Calculated properties

1. PbAuF5 (P-1): PBEsol cell volume V 143.9 Å³, number of formula units Z 1
2. C4H6O4 (P2_1/c): HSE06+D3(BJ) cell volume V 271.2 Å³, number of formula units Z 2, volume per atom 9.686 Å³